[r²SCAN] SrCu2AgSb2 (P-3m1): permittivity at 633 nm (ε1) = 9.0, permittivity at 633 nm (ε2) = 8.2
[r²SCAN] Sr2Mg5Zn4 (C2/m): permittivity at 633 nm (ε1) = -14, permittivity at 633 nm (ε2) = 15
[r²SCAN] LaMg9Rh3 (C2/m, monoclinic): permittivity at 633 nm (ε1) = -7.8, permittivity at 633 nm (ε2) = 15
[r²SCAN] HfRhY (Pnma, orthorhombic): permittivity at 633 nm (ε1) = 2.1, permittivity at 633 nm (ε2) = 18
[r²SCAN] AgSr6Zn5 (Cmmm, orthorhombic): permittivity at 633 nm (ε1) = -4.7, permittivity at 633 nm (ε2) = 8.7
[r²SCAN] Al2Ba3Sn3 (Cmcm, orthorhombic): permittivity at 633 nm (ε1) = 11, permittivity at 633 nm (ε2) = 19
[r²SCAN] Ag4Sn (I4/m, tetragonal): permittivity at 633 nm (ε1) = -16, permittivity at 633 nm (ε2) = 16
[r²SCAN] Al6Ga2Pt (Immm, orthorhombic): permittivity at 633 nm (ε1) = 22, permittivity at 633 nm (ε2) = 21
[r²SCAN] Al2KRbSn2 (P4mm, tetragonal): permittivity at 633 nm (ε1) = 25, permittivity at 633 nm (ε2) = 15
[r²SCAN] La2MgSr (P4mm, tetragonal): permittivity at 633 nm (ε1) = -10, permittivity at 633 nm (ε2) = 16
[r²SCAN] Ag2Au (I4/mmm): permittivity at 633 nm (ε1) = -16, permittivity at 633 nm (ε2) = 2.0
[r²SCAN] AgPd2RhSc4 (R-3m, rhombohedral): permittivity at 633 nm (ε1) = -3.9, permittivity at 633 nm (ε2) = 7.6